ordered Zr0.5Ti0.5Au4 (P4/m) was studied in HISS+SOC, where its calculated energy gap equals 0.00 eV.
Within r2SCAN+U, La2 Mn3 O9 Sr1 (P-3c1) is found to have a Sr 4d projected DOS at the Fermi level (states/eV per Sr atom) of 0.002, a La 5d projected DOS at the Fermi level (states/eV per La atom) of 0.003, a La 4f projected DOS at the Fermi level (states/eV per La atom) of 0.001, a Mn 3d projected DOS at the Fermi level (states/eV per Mn atom) of 0.19 and an O 2p projected DOS at the Fermi level (states/eV per O atom) of 0.046.
Within r2SCAN+U, Li4Ti3V3Sb2O16 (P1) is found to have a hull distance of 65 meV atom⁻¹, a volumetric mass density of 4.26 g/cm3 and a DFT+SOC formation energy of -2.514 eV per atom.
mullite-type Bi2Al4O9 was studied in r2SCAN shifted to the HSE06 gap, where its refractive index along the a axis at 589 nm equals 2.02, its refractive index along the b axis at 589 nm equals 2.01 and its refractive index at 589 nm for light polarized along c equals 1.98.